[DFT-PBEsol] wolframite-type scandium tantalate (remark: doubtful): electron band mass = 1.76 m₀
[r2SCANh] La2ZnN2I2 [I-4m2]: E_form = -1.4 eV/atom